TaMoCo4 (C2/m), neutral Ta-on-Co antisite (site 3 of 3), 36-atom cell by r²SCAN => density of states within about 0.4 eV of the Fermi level 1.091 states/eV per atom, spin polarisation near the Fermi level -15.60 %, net spin moment of the cell 39.89 μB, largest spin moment on one atom 1.758 μB
CrFe4Rh (F-43m), nickel at the rhodium position (Ni_Rh), 1 in 4 by r²SCAN => density of states within about 0.4 eV of the Fermi level 0.903 states/eV per atom, spin polarisation near the Fermi level 27.32 %, net spin moment of the cell 62.02 μB, largest spin moment on one atom 3.319 μB